Computed values

DFT (r2SCAN) gives kyawthuite (BiSbO₄) a heat of formation of -1.45 eV/atom.
DFT (r2SCAN) predicts that Na₂GaTeO₄F₃ [Imma] has a heat of formation of -2.10 eV/atom.
r2SCAN+rVV10 predicts that HfNiAs₂ [P4/nmm] has a heat of formation of -0.72 eV/atom.
DFT (r2SCAN) predicts that BaCu2Si2O7 [Pnma] has a heat of formation of -2.37 eV/atom.
DFT (r2SCAN) predicts that a random alloy of Zn0.125Mg0.875TiO3 [R-3] has a heat of formation of -3.17 eV/atom.
DFT (r2SCAN) predicts that LiSrP [P-6m2] has a heat of formation of -1.07 eV/atom.
r2SCAN+U gives CaV₄O₉ [P4/n] a heat of formation of -2.66 eV/atom.
DFT (r2SCAN) predicts that Ti₆Ni₅Ga [P-1] has a heat of formation of -0.39 eV/atom.
DFT (r2SCAN) predicts that Fe₅Ni [Cmmm] has a heat of formation of -0.05 eV/atom.
DFT (PBEsol) gives Pt₃Pd₃GeSi₂ [P-62m] a heat of formation of -0.67 eV/atom.
MACE-MPA-0 (machine-learned potential) gives Ba₂Au₃P₃ [Immm] a heat of formation of -0.58 eV/atom.
hybrid DFT (HSE06) predicts that ordered Hf₀.₈₇₅Ti₀.₁₂₅O₂ [P-1] has a heat of formation of -3.56 eV/atom.